Computed values

IrCa2B10 (Pbam, orthorhombic) | DFT (r2SCAN) | mean ε2 over 800–2500 nm (interband only, no Drude term): 8.7
TiGeO4 (P21212, orthorhombic), neutral O-site vacancy (next to 2 Ge and 1 Ti), supercell of 24 atoms | DD-RSH-CAM | calculated widest gap in the density of states around E_F: 3.458 eV | calculated occupied-unoccupied gap: 3.458 eV
Fe3Ca3N5 (P-1, triclinic) | DFT (r2SCAN) | elastic tensor component C24: 5.4 GPa | elastic tensor component C25: -3.8 GPa | elastic tensor component C26: 19.1 GPa | elastic tensor component C34: 7.9 GPa | elastic tensor component C35: -22.4 GPa | elastic tensor component C36: 4.7 GPa
Ni3PdZr2HfSb4 (Pm, monoclinic), under biaxial strain of +1.6% in the (001) plane, other dimensions fixed | r²SCAN-L | electronic DOS in a window of about ±0.4 eV centered on the Fermi energy: 0.479 states/eV per atom